Computed values

* Al2 Ni9 Zr1 [P4/mmm]: DFT-r2SCAN resistivity–mean free path product along the worst axis 32.2 ×10⁻¹⁶ Ω m², spin polarization of the current 8 %
* Mn2 Ni1 Zr3 [P4/mmm]: DFT-r2SCAN resistivity–mean free path product along the worst axis 76.6 ×10⁻¹⁶ Ω m²
* B4 U1 W1 [Cmmm]: DFT-r2SCAN resistivity–mean free path product along the worst axis 35.5 ×10⁻¹⁶ Ω m²
* Nb2VIr [P42/mmc]: DFT-r2SCAN resistivity–mean free path product along the worst axis 21.1 ×10⁻¹⁶ Ω m²
* Ga2 Ir2 Zn1 [P4/mbm]: DFT-r2SCAN resistivity–mean free path product along the worst axis 15.9 ×10⁻¹⁶ Ω m²
* Ir1 Li1 Sb1 [P4/nmm]: DFT-r2SCAN resistivity–mean free path product along the worst axis 23.0 ×10⁻¹⁶ Ω m²
* V5P3N [P63/mcm]: DFT-r2SCAN resistivity–mean free path product along the worst axis 25.2 ×10⁻¹⁶ Ω m²
* MgZn11Ga [C2/m]: DFT-r2SCAN resistivity–mean free path product along the worst axis 13.4 ×10⁻¹⁶ Ω m²
* Ba2 La1 Te3 [C2/m]: r²SCAN+rVV10 resistivity–mean free path product along the worst axis 38.8 ×10⁻¹⁶ Ω m²
* Mg2MnTi3S8 [R-3m]: DFT-r2SCAN resistivity–mean free path product along the worst axis 166 ×10⁻¹⁶ Ω m², spin polarization of the current 100 %
* Bi1 Ca1 O5 Ti1 [P2₁/c]: DFT-r2SCAN resistivity–mean free path product along the worst axis 676 ×10⁻¹⁶ Ω m²
* As3 Sb1 [Pmm2]: DFT-r2SCAN resistivity–mean free path product along the worst axis 142 ×10⁻¹⁶ Ω m²
* In1 La4 Mg3 [R3̄m]: DFT-r2SCAN resistivity–mean free path product along the worst axis 29.7 ×10⁻¹⁶ Ω m²
* Ba2Ni2Sn2N [C2/m]: DFT-r2SCAN resistivity–mean free path product along the worst axis 63.3 ×10⁻¹⁶ Ω m²
* Sr2Ni2Ga3 [C2/m]: DFT-r2SCAN resistivity–mean free path product along the worst axis 27.9 ×10⁻¹⁶ Ω m²
* Al1 La2 Pd1 [P4/mmm]: DFT-r2SCAN resistivity–mean free path product along the worst axis 22.8 ×10⁻¹⁶ Ω m²
* Ag1 Co2 Zr6 [Immm]: DFT-r2SCAN resistivity–mean free path product along the worst axis 32.2 ×10⁻¹⁶ Ω m²
* Mg11 Rh1 Y1 [C2/m]: DFT-r2SCAN resistivity–mean free path product along the worst axis 16.3 ×10⁻¹⁶ Ω m²
* Ag2 Al1 Zn5 [Pbam]: DFT-r2SCAN resistivity–mean free path product along the worst axis 12.1 ×10⁻¹⁶ Ω m²
* Fe1 La2 [C2/m]: DFT-r2SCAN resistivity–mean free path product along the worst axis 36.3 ×10⁻¹⁶ Ω m², spin polarization of the current 7 %
* Ge2 Pt3 Rh1 [Pmc2₁]: DFT-r2SCAN resistivity–mean free path product along the worst axis 35.5 ×10⁻¹⁶ Ω m²
* Ca2 Ga3 Pd4 Si1 [P4̄m2]: DFT-r2SCAN resistivity–mean free path product along the worst axis 24.2 ×10⁻¹⁶ Ω m²
* Al2 Ce1 Pd5 [I4/mmm]: DFT-r2SCAN resistivity–mean free path product along the worst axis 33.5 ×10⁻¹⁶ Ω m², spin polarization of the current -26 %
* Rh5 Sc2 Te1 [Pbam]: DFT-r2SCAN resistivity–mean free path product along the worst axis 49.3 ×10⁻¹⁶ Ω m²
* PdCu3Zn4 [I4/mmm]: DFT-r2SCAN resistivity–mean free path product along the worst axis 13.1 ×10⁻¹⁶ Ω m²
* Cr3 Si2 V3 [Pmm2]: DFT-r2SCAN resistivity–mean free path product along the worst axis 28.5 ×10⁻¹⁶ Ω m²
* Au1 Hf3 Ru2 [P4/mmm]: DFT-r2SCAN resistivity–mean free path product along the worst axis 21.5 ×10⁻¹⁶ Ω m²
* Bi2 Pd5 Sr1 [Immm]: DFT-r2SCAN resistivity–mean free path product along the worst axis 23.0 ×10⁻¹⁶ Ω m²
* Y3Cu4Ga4 [Immm]: DFT-r2SCAN resistivity–mean free path product along the worst axis 16.0 ×10⁻¹⁶ Ω m²
* Ca2Pt3AuSn4 [P-4m2]: DFT-r2SCAN resistivity–mean free path product along the worst axis 44.8 ×10⁻¹⁶ Ω m²
* As1 Ba2 Se4 [P2₁/m]: r²SCAN+rVV10 resistivity–mean free path product along the worst axis 448 ×10⁻¹⁶ Ω m²
* Co1 Sc1 Zr2 [Pnma]: DFT-r2SCAN resistivity–mean free path product along the worst axis 34.4 ×10⁻¹⁶ Ω m²